{"formula": "CaSi6Y2", "sg": "P6/mmm, no. 191", "xc": "r²SCAN", "ρλ along the worst axis [×10⁻¹⁶ Ω m²]": 18.5}
{"formula": "Sc8As4S3", "sg": "C2/m", "xc": "r²SCAN", "300 K resistivity of 8-nm-wide square nanowires from r2SCAN, corrected for spin-orbit interaction where applicable [μΩ·cm]": 66.6, "r2SCAN Drude scattering time τ of electrons at 300 K, including any SOC correction [fs]": 12.5, "electrical resistivity due to phonon scattering at 77 K in the Ziman approximation, using r2SCAN with any correction for spin-orbit interaction [μΩ·cm]": 4.98, "intraband plasma energy at the r2SCAN level [eV]": 2.95, "phonon-limited TCR at 300 K (r2SCAN, including any SOC correction) [% per K]": 0.384, "ρ_max/ρ_min over directions (r2SCAN, SOC-corrected where applicable)": 1.10}
{"formula": "CuGa2AsTe2", "sg": "I-4m2", "case": "N on Te's site", "xc": "HSE", "E(-/0) - E_VBM [eV]": 0.03, "E_CBM - E(-/0) [eV]": 0.91}
{"formula": "CoF6Li4", "sg": "Cmcm, no. 63", "xc": "HSE", "maximum absolute local magnetic moment on Co (atomic-sphere integration) [μ_B]": 2.65}
{"formula": "C4Ta2TiV", "sg": "P2/m, no. 10", "xc": "r²SCAN", "E_form [eV/atom]": -0.7}
{"formula": "BaIn2Ir", "sg": "Cmcm, no. 63", "xc": "r²SCAN", "average on-site harmonic force constant for barium [N/m]": 59, "average on-site harmonic force constant for iridium [N/m]": 99, "average on-site harmonic force constant for indium [N/m]": 91}
{"formula": "Au2InSn", "sg": "P4/mmm, no. 123", "xc": "GGA-PBEsol", "lowest zone-center optical phonon frequency (negative if imaginary) [cm⁻¹]": 37.69}
{"formula": "Ag3BiCd2O6", "sg": "C2/m, no. 12", "case": "-3% biaxial strain in the (010) plane, other dimensions held", "xc": "mBEEF", "average DOS within approximately ±0.4 eV of the Fermi level [states/eV per atom]": 0.175, "strain-induced change in total energy [meV/atom]": 25.99, "average in-plane normal stress (+ tensile, − compressive) [GPa]": -8.994}